Calculated properties

Crystal  Space group  Functional  Result
aluminum nitride (AlN)  -  LAK  volume of the unit cell (Z = 2) 41.91 Å³; volume per atom 10.48 Å³
magnesium boron nitride (Mg3BN3)  P6_3/mmc  DFT-HSE06  volume of the unit cell 173.0 Å³; number of formula units Z 2
Mn6Si2B  P-62m  DFT-r2SCAN  volume of the unit cell 107.5 Å³; number of atoms in the cell 9
V4AlO8  R3m  r2SCAN+U  volume of the unit cell (hexagonal axes, Z = 3) 418.1 Å³